crystal; symmetry; theory; dip position in the reflection spectrum [nm]; dip reflectance [%]
Zn6NbMg; P4/mmm, no. 123; r²SCAN; 520; 55
NiSmP; P6_3/mmc, no. 194; r²SCAN; 430; 28
Mn2V6Ti; C2/m, no. 12; r²SCAN; 440; 57
GaZn2Au4Mg; R-3m, no. 166; r²SCAN; 600; 75
AlNi2Ca; P6_3/mmc, no. 194; r²SCAN; 560; 48
PtIrMg4Ge2; P-6m2, no. 187; r²SCAN; 700; 46
NbCoZn2; F-43m; r²SCAN; 620; 56
CsYAuTe3; Cmcm; r²SCAN+rVV10; 690; 14